Calculated properties

Q: What does r2SCAN meta-GGA give for LaPd2Zn9 intermetallic (I41/amd)?
A: The bare Drude plasma energy is 3.23 eV, the minimum unscreened plasma energy over polarizations is 3.02 eV, the lowest plasmon excitation energy is 12.36 eV, the localized surface plasmon resonance quality factor −ε1/ε2 at 633 nm is 0.52, the solar-weighted absorptance of an optically thick sample is 32 % and the T_lum (film thickness 10 nm) is 23 %.

Task: estimate the r2SCAN meta-GGA result for Sr2Ru2GeN (Immm).
Answer: bare Drude plasma energy 4.26 eV, minimum unscreened plasma energy over polarizations 0.56 eV, lowest plasmon excitation energy 14.14 eV, solar-weighted absorptance of an optically thick sample 50 %, T_lum (film thickness 10 nm) 37 % and width of the hyperbolic region 0.77 eV